Calculated properties

At the DFT-PBEsol level, fcc La shows a unit-cell edge length a of 5.129 Å, a D_calc of 6.837 g/cc and an average nearest-neighbour interatomic distance of 3.627 Å. Measurements on La (Fm-3m) find a = 5.294 Å (β (fcc), X-ray diffraction) and a density of 6.15 g/cm³ (fcc, 293 K).
At the DFT-PBE level, PdNi7 (Pmmm, #47) (+1.5% biaxial strain in the (001) plane) shows a unit-cell edge length a of 2.597 Å, a lattice constant b of 3.568 Å, a lattice constant c of 10.11 Å, a D_calc of 9.170 g/cc, an average nearest-neighbour interatomic distance of 2.459 Å and a shortest Ni nearest-neighbour distance of 2.438 Å.
At the DFT-r2SCAN level, stannite Cu2CdSnSe4 (+3% uniaxial strain along [110]) shows a unit-cell edge length a of 5.947 Å, a lattice constant c of 11.23 Å, a D_calc of 5.637 g/cc, an average nearest-neighbour interatomic distance of 2.480 Å, a shortest Sn nearest-neighbour distance of 2.583 Å and a maximum first-shell bond length around tin of 2.595 Å. Experimentally, unstrained Cu2CdSnSe4 (tetragonal, I-42m) has a = 5.814 Å and a density of 5.76 g/cm³.
At the DFT-PBE level, Cs4Sb3P3 (Cm, #8) shows a unit-cell edge length a of 9.950 Å, a lattice constant b of 10.97 Å, a lattice constant c of 9.653 Å, a D_calc of 3.593 g/cc, an average nearest-neighbour interatomic distance of 2.945 Å and a cell angle beta (conventional cell) of 119.8 °.